crystal, space group, functional, result
Ti2O3(NO3)2, P-1, r2SCAN+U+rVV10, volume of the conventional unit cell 334.9 Å³; number of atoms in the cell 26; volume per atom 12.88 Å³
stannite Cu2CdSiTe4, I-42m, r2SCAN+rVV10, unit cell volume (16 atoms) 440.8 Å³
zinc indate, Pnma, DFT-PBEsol, conventional cell volume 360.7 Å³; number of formula units Z 4; volume per atom 12.88 Å³
YIrC2, P4/nmm, DFT-r2SCAN, volume of the unit cell (Z = 2) 104.4 Å³; volume per atom 13.05 Å³
Ba2B12H12, Fm-3, DFT-r2SCAN, unit cell volume 1144 Å³; number of formula units Z 4
TiPdSi4, R-3m, PET-OMat-S (machine-learned potential), conventional cell volume (hexagonal axes) 291.1 Å³; number of formula units Z 3
tin dioxide, P6_222, PET-MAD-S 1.6 (machine-learned potential), unit-cell volume 202.8 Å³; number of formula units Z 3
Cu2MgGeSe4, I-42m, r2SCAN+rVV10, unit cell volume 357.1 Å³; number of atoms in the cell 16; volume per atom 22.32 Å³
ZrV2CN2, Imm2, PET-OMat-S (machine-learned potential), unit cell volume 122.9 Å³; number of formula units Z 2
Pd3Ag2Cu2, C2/m, DFT-PBEsol, unit cell volume (Z = 2) 199.6 Å³
MgCdPo2, R3m, r2SCAN+rVV10, "unit cell volume (hexagonal axes, 12 atoms) 444.4 Å³"
CdGe2O5, P-1, DFT-r2SCAN, cell volume V (16 atoms) 180.6 Å³; volume per atom 11.29 Å³